DFT results

formula; symmetry; functional; result
Ir4Nd3Ge13; Pm-3n, no. 223; r²SCAN; cell volume (40 atoms) 750.8 Å³
Al3CuPr; I4mm, no. 107; PET-OMat-S (machine-learned potential); cell volume (Z = 2) 193.2 Å³